First-principles data

r2SCAN meta-GGA run on LaEuAl2O6 (Imm2) finished: energy above hull = 15 meV/atom, cohesive energy = 6.47 eV/atom, states at Fermi level = 0.08 per eV per atom, unenhanced Sommerfeld coefficient = 1.9 mJ/(mol K²), density = 6.86 g/cm³